Computed values

1. intermetallic BaCaZnBi2 [Cmc2_1, No. 36], +1% isotropic strain within the (001) plane: vdW-DF3-opt2 atomic volume 32.9 Å3/atom